- cubic CdKFr2F6 (space group Fm-3m, cubic): r2SCAN mean-field ordering temperature 392 K, paramagnetic Curie–Weiss temperature 378 K, energy span of the magnon dispersion 2060 meV
- Pr2RhNpO8 (space group P-1): r²SCAN shifted to the HSE06 gap n(589 nm) at 32° from the a axis 1.93, RI at 589 nm (vibration direction 48° from b) 2.21, n at 589 nm along the indicatrix axis 8° from the crystallographic c axis 2.55
- orthorhombic Nb2Sr2O7 (space group Cmcm, orthorhombic), electrons in the conduction band: r²SCAN+SOC peak relaxation-time-normalized power factor at room temperature 4.0 ×10¹⁰ W/(m K² s), peak relaxation-time-normalized power factor at 600 K 9.6 ×10¹⁰ W/(m K² s), peak relaxation-time-normalized power factor at 900 K 20 ×10¹⁰ W/(m K² s)
- RbLiRe2O8 (space group C2/m): r2SCAN electron mass parallel to the b-axis 3.3 m_e, electron m* at 2° relative to the a axis 4.6 m_e, conduction-band effective mass at 2° from the normal to the (001) plane 18 m_e